Simulation summary

Be₂BrF₃ in P2₁ by r²SCAN → net spin moment 0.00 μB/atom
Cs3Ga3As4O12 in P-43m by r2SCAN+rVV10 → net spin moment 0.00 μB/atom
RuSeS in P2₁3 by r2SCAN+rVV10 → net spin moment 0.00 μB/atom
CsPb₇ in R3̄m by r²SCAN → net spin moment 0.00 μB/atom
PaB₂ in P6/mmm by PBE → net spin moment 0.00 μB/atom
BeSb₂ in P3̄m1 by r²SCAN → net spin moment 0.00 μB/atom
triclinic copper tungstate by r²SCAN → net spin moment 0.00 μB/atom
Cs₂SnGeF₆ in Pm by rev-vdW-DF2 → net spin moment 0.00 μB/atom
TlRa₂TaO₆ in Fm3̄m by r²SCAN → net spin moment 0.00 μB/atom
CoTiTe in F-43m by r2SCAN+rVV10 → net spin moment 0.19 μB/atom
rhombohedral ZnIn2S4 in R3m by optB86b-vdW → net spin moment 0.00 μB/atom
CaMg(CO₃)₂ (calcium magnesium carbonate) in P2₁/c by r²SCAN → net spin moment 0.00 μB/atom
Mn2GeO5 in C2/c by r²SCAN → net spin moment 0.00 μB/atom
KAuS in Pmma by r²SCAN → net spin moment 0.00 μB/atom
Ca₂ScTaO₆ in R3 by PBEsol → net spin moment 0.00 μB/atom
CuTeI in P2₁/c by r2SCAN+rVV10 → net spin moment 0.00 μB/atom